Computed values

formula  symmetry  functional  result
monoclinic Ba5B4O10F2  C2/c  HSE06  computed Eg (direct) 6.36 eV; computed band gap including spin-orbit coupling 6.34 eV
aluminate sodalite Ca4Al6WO16  I-43m  r²SCAN+rVV10, corrected for spin-orbit coupling  formation enthalpy -3.19 eV/atom